r²SCAN gives monoclinic Pb1 S8 Si2 Y2 (Cc) a number of electrons in occupied 6s states per Pb atom of 2.0, a lead 6s band centre (filled states only, valence band top at zero) of -6.70 eV, a number of electrons in occupied 6p states per Pb atom of 1.4, a number of electrons in occupied 4d states per Y atom of 1.6, a number of electrons in occupied 3p states per Si atom of 2.2 and a number of electrons in occupied 3p states per S atom of 4.7.
r2SCAN+rVV10 predicts that orthorhombic Ba2 P2 Zn1 (Ibam) has a number of electrons in occupied 5p states per Ba atom of 6.0, a barium 5p band centre (filled states only, valence band top at zero) of -13.27 eV, a number of electrons in occupied 3d states per Zn atom of 10, a zinc 3d band centre (filled states only, valence band top at zero) of -6.91 eV, a number of electrons in occupied 3p states per P atom of 4.9 and a phosphorus 3p band centre (filled states only, valence band top at zero) of -1.62 eV.
r²SCAN predicts that BaPd6Sn4 (P-6m2) has a number of electrons in occupied 5p states per Ba atom of 5.9, a barycentre of the filled part of the Ba 5p band referenced to the Fermi energy of -13.50 eV, a number of electrons in occupied 4d states per Pd atom of 9.4, a barycentre of the filled part of the Pd 4d band referenced to the Fermi energy of -3.14 eV, a number of electrons in occupied 5s states per Sn atom of 1.5 and a barycentre of the filled part of the Sn 5s band referenced to the Fermi energy of -7.68 eV.
r²SCAN predicts that hexagonal Bi2 Mn1 Ti6 (P-62m) has a number of electrons in occupied 6p states per Bi atom of 3.8 and a barycentre of the filled part of the Bi 6p band referenced to the Fermi energy of -3.73 eV.